Calculated properties

compound & space group & system & theory & remark & result \\
\hline
MgAg$_{2}$SnS$_{4}$ & #111 & -2% biaxial strain parallel to (001) & r²SCAN & - & lowest zone-center optical phonon frequency (negative if imaginary) 32.10 cm^-1 \\
CSi3 & P-6m2 & - & MEAM (force field) & - & lowest zone-center optical phonon frequency (negative if imaginary) 93.61 cm^-1 \\
Y$_{4}$GaN$_{5}$ & #71 & in the Sc$_{4}$GaN$_{5}$ lattice & r²SCAN & - & lowest zone-center optical phonon frequency (negative if imaginary) -193.2 cm^-1 \\
L10 VPt & - & biaxially strained by +4.5% in the (100) plane, cell otherwise fixed & vdW-DF2 & - & lowest zone-center optical phonon frequency (negative if imaginary) 91.60 cm^-1 \\
SnO2 & Pbca & +1% biaxial strain in the (001) plane & r²SCAN & - & lowest zone-center optical phonon frequency (negative if imaginary) 68.77 cm^-1 \\
Mg$_{3}$PCl$_{3}$ & #221 & - & r²SCAN & - & lowest zone-center optical phonon frequency (negative if imaginary) 100.5 cm^-1; directionally averaged lattice thermal conductivity κ$_{L}$ at room temperature 3.770 W/(m·K); Tr(κ$_{L}$)/3 at room temperature with zero isotopic mass variance 3.826 W/(m·K) \\
Ta$_{4}$Rh & #87 & - & GGA-PBEsol & - & lowest zone-center optical phonon frequency (negative if imaginary) 130.5 cm^-1 \\
Rb$_{2}$CuAgZn$_{2}$Se$_{4}$ & #12 & uniaxial ε_[100] = -2.4%, ε$_{⊥}$ = 0 & r²SCAN & - & lowest zone-center optical phonon frequency (negative if imaginary) 21.77 cm^-1; ε$_{∞}$ (isotropic average) 5.103; n$_{avg}$ (long-wavelength limit, mean over directions) 2.259 \\
Zr2RuCo3 & R-3m & - & r²SCAN & doubtful: the cells may be in different spin or electronic states, so their differences needn't come from the stated change & lowest zone-center optical phonon frequency (negative if imaginary) 80.73 cm^-1 \\
Na3MnH6 & R-3, rhombohedral & - & PET-OMat-S (machine-learned potential) & - & lowest zone-center optical phonon frequency (negative if imaginary) 65.34 cm^-1 \\
scheelite zirconium orthogermanate & - & - & GGA-PBEsol & - & lowest zone-center optical phonon frequency (negative if imaginary) 159.3 cm^-1 \\
Ba$_{3}$Lu$_{4}$O$_{9}$ & #146 & - & GGA-PBEsol & - & lowest zone-center optical phonon frequency (negative if imaginary) 32.72 cm^-1; ε$_{∞}$ (isotropic average) 4.402; n$_{avg}$ (long-wavelength limit, mean over directions) 2.098; birefringence (n$_{e}$ − n$_{o}$) 0.039 \\